With GGA-PBE, we obtain for LiCaSn [P-6m2] a net moment of 0.0 μB/atom.

Calculations on Be2NiCo [F-43m, no. 216] with r²SCAN yield a net moment of 0.0 μB/atom.

Calculations on RuScSb [Pnma, no. 62] with r²SCAN yield a net moment of 0.0 μB/atom.

Calculations on Cu7O8 [R-3m, no. 166] with r²SCAN (remark: the magnetic order is undecided) yield a net moment of 0.1 μB/atom.